When In3Au6Sb2 (space group P21/c, #14) is calculated with GGA-PBEsol, the unit cell volume is 469.8 Å³, the number of formula units Z is 2 and the volume per atom is 21.35 Å³.

When ZrHfS2Se2 (space group P1, #1) is calculated with r²SCAN+rVV10, the unit cell volume is 144.0 Å³ and the number of formula units Z is 1.

When GaZnBa2 (space group P4/mmm, #123) is calculated with r²SCAN, the unit cell volume (4 atoms) is 135.9 Å³.

When Mg2V3O8 (space group C2/m) is calculated with MACE-MPA-0 (machine-learned potential), the unit cell volume is 289.5 Å³ and the number of formula units Z is 2.